{"formula": "TiZn2Si", "sg": "P4/mmm", "xc": "PBEsol+DMFT", "linear specific heat coefficient γ [mJ/(mol K²)]": 3.048}
{"formula": "NbMoCu₆", "sg": "P4/mmm", "xc": "PBEsol+DMFT", "linear specific heat coefficient γ [mJ/(mol K²)]": 9.848}
{"formula": "V6In2N", "sg": "Fm-3m", "xc": "PBEsol+DMFT", "linear specific heat coefficient γ [mJ/(mol K²)]": 36.828}
{"formula": "Ti₂Se", "sg": "P6₃/mmc", "xc": "PBEsol+DMFT", "linear specific heat coefficient γ [mJ/(mol K²)]": 5.217}
{"formula": "NbCo2Te3", "sg": "P21/m", "case": "sheet, 1 layer", "xc": "PBEsol+DMFT", "linear specific heat coefficient γ [mJ/(mol K²)]": 34.098}
{"formula": "Co₄Si", "sg": "I4/m", "case": "uniaxial [001] strain of -1%", "xc": "PBEsol+DMFT", "linear specific heat coefficient γ [mJ/(mol K²)]": 35.200}
{"formula": "Ni₃O", "sg": "P6₃22", "case": "lattice fixed to that of Ni₃N", "xc": "PBEsol+DMFT", "linear specific heat coefficient γ [mJ/(mol K²)]": 36.628}
{"formula": "CoAl₂", "sg": "Fm3̄m", "xc": "PBEsol+DMFT", "linear specific heat coefficient γ [mJ/(mol K²)]": 5.619}
{"formula": "Nb₄LiAlC₂", "sg": "P6̄m2", "case": "lattice fixed to that of Nb₄ZnAlC₂", "xc": "PBEsol+DMFT", "linear specific heat coefficient γ [mJ/(mol K²)]": 12.256}
{"formula": "ZrNiAl-type LaPdSn", "case": "uniaxial [112̄0] strain of +3%", "xc": "PBEsol+DMFT", "linear specific heat coefficient γ [mJ/(mol K²)]": 2.205}
{"formula": "MgTi4InN2", "sg": "P-6m2", "case": "(11-20) surface, 6.1 Å film", "xc": "PBEsol+DMFT", "linear specific heat coefficient γ [mJ/(mol K²)]": 21.856}
{"formula": "TiTaSTe₃", "sg": "P3m1", "case": "lattice fixed to that of ZrTaSTe₃", "xc": "PBEsol+DMFT", "linear specific heat coefficient γ [mJ/(mol K²)]": 11.442}
{"formula": "Nb2Se3Te", "sg": "P-6m2", "xc": "PBEsol+DMFT", "linear specific heat coefficient γ [mJ/(mol K²)]": 20.592}
{"formula": "FeV₂S₄", "sg": "C2/m", "xc": "PBEsol+DMFT", "linear specific heat coefficient γ [mJ/(mol K²)]": 28.469}
{"formula": "Cu₂FeGe₃", "sg": "Cmmm", "xc": "PBEsol+DMFT", "linear specific heat coefficient γ [mJ/(mol K²)]": 15.228}
{"formula": "WTiSiC3", "sg": "P3m1", "case": "(11-20) surface, 6.3 Å film", "xc": "PBEsol+DMFT", "linear specific heat coefficient γ [mJ/(mol K²)]": 6.492}